Computed values

r2SCAN+rVV10 with HSE06 band edges predicts that vanadium on the indium site in InSbS3 in Pnma (at the allowed chemical potentials that minimize its formation energy) has a defect formation energy at the valence band maximum (q = +2) of -0.89 eV, a defect formation energy at the valence band maximum (q = +1) of -0.33 eV, a defect formation energy at the valence band maximum (q = 0) of 0.42 eV and a defect formation energy at the valence band maximum (q = -1) of 1.96 eV.